At the EAM (force field) level, MgFePd6 (space group P4/mmm) shows a unit cell volume of 120.2 Å³ and a number of formula units Z of 1. At the PBE level, Li3BSe3 (space group P6_3/m, #176) shows a unit-cell volume of 351.5 Å³ and a number of atoms in the cell of 14. According to r2SCAN+rVV10, C10H12N2 (space group P2_1/c, #14) has a volume of the conventional unit cell of 401.2 Å³, a number of formula units Z of 2 and a volume per atom of 8.358 Å³. At the HSE06 level, LaCuOSe (space group P4/nmm, #129) shows a cell volume V of 146.0 Å³, a number of atoms in the cell of 8 and a volume per atom of 18.25 Å³. At the SCAN level, SnSi3O8 (space group Immm) shows a unit-cell volume of 212.2 Å³ and a number of formula units Z of 2. At the PBEsol level, CaScSe2 (space group R-3m, #166) shows a cell volume (hexagonal axes, 12 atoms) of 263.7 Å³. According to PBEsol, V2Se3 (space group Cm, #8) has a unit cell volume of 356.3 Å³ and a number of formula units Z of 4. According to PET-MAD-S 1.6 (machine-learned potential), YGa2N3 (space group P-3m1, #164) has a volume of the unit cell of 66.28 Å³ and a number of atoms in the cell of 6. According to r2SCAN, CoNiPd2 (space group I4/mmm, #139) has a unit cell volume of 104.2 Å³ and a number of atoms in the cell of 8. At the r2SCAN+rVV10+SOC level, NbPt2Al5 (space group Fmmm, #69) shows a cell volume of 485.2 Å³ and a number of formula units Z of 4. At the r2SCAN level, Mo5RuGe2 (space group P-4m2, #115) shows a cell volume of 118.7 Å³ and a number of formula units Z of 1. According to MS-B86bl, V5Ga (space group Cmmm, #65) has a cell volume (Z = 2) of 162.2 Å³ and a volume per atom of 13.52 Å³. At the LDA level, Be4SO7 (space group F-43m) shows a volume of the conventional unit cell of 371.3 Å³ and a number of formula units Z of 4. According to LDA, CuMgPdSn (space group F-43m) has a volume of the unit cell of 248.8 Å³, a number of formula units Z of 4 and a volume per atom of 15.55 Å³. At the PET-OMat-S (machine-learned potential) level, In2AlPAs2 (space group Cm, #8) shows a cell volume of 315.9 Å³, a number of formula units Z of 2 and a volume per atom of 26.33 Å³. According to vdW-DF3-opt2, Zn2MoO4(SeO3) (space group P2_1, #4) has a volume of the unit cell of 306.5 Å³ and a number of atoms in the cell of 22. According to PET-OMat-S (machine-learned potential), Ta2NbSe12I (space group P-42_1c, #114) has a volume of the unit cell of 1879 Å³ and a number of atoms in the cell of 64. At the PET-OMAD-S (machine-learned potential) level, Cu2Te (space group C2/c) shows a unit cell volume (Z = 4) of 281.9 Å³ and a volume per atom of 23.49 Å³. According to r2SCAN+rVV10, RbLiBa2Th4CO3F12 (space group Cmmm) has a cell volume (Z = 4) of 1457 Å³ and a volume per atom of 15.18 Å³. At the PBE level, V2Nb (space group P-3m1, #164) shows a volume of the conventional unit cell of 93.24 Å³, a number of atoms in the cell of 6 and a volume per atom of 15.54 Å³. According to PBEsol, Cu3Ag (space group Pmmn, #59) has a unit-cell volume (8 atoms) of 101.7 Å³. At the r2SCAN+rVV10 level, tetragonal Mo2B shows a volume of the unit cell (Z = 4) of 144.8 Å³. At the LDA level, CdMgSe2 (space group R3m) shows a volume of the unit cell (hexagonal axes) of 314.7 Å³ and a number of atoms in the cell of 12. According to PBE, zincblende BeO has a unit-cell volume (8 atoms) of 55.93 Å³ and a volume per atom of 6.991 Å³. According to r2SCAN, ZnSc2HfO6 (space group P-6m2) has a unit cell volume (10 atoms) of 122.0 Å³. According to rev-vdW-DF2, CdSnO2 (space group P4mm, #99) has a cell volume V of 69.64 Å³ and a number of atoms in the cell of 4. According to r2SCAN, Hg5S3Te2 (space group R3m) has a unit cell volume (hexagonal axes) of 890.5 Å³ and a number of formula units Z of 3. According to PET-OMAD-S (machine-learned potential), LaIrGe3 (space group I4mm) has a unit-cell volume of 194.7 Å³, a number of formula units Z of 2 and a volume per atom of 19.47 Å³. According to PBE, Nb2AsP (space group Imm2, #44) has a volume of the unit cell of 135.8 Å³ and a number of formula units Z of 2. At the vdW-DF2 level, CaCd7O8 (space group P3m1, #156) shows a unit cell volume of 289.9 Å³ and a number of formula units Z of 1. At the r2SCAN+rVV10 level, CsAgBiBr5 (space group C2/c) shows a unit cell volume of 1177 Å³ and a number of atoms in the cell of 32. According to r2SCAN, RbCaBr3 (space group Pnma, #62) has a unit-cell volume of 703.0 Å³, a number of formula units Z of 4 and a volume per atom of 35.15 Å³.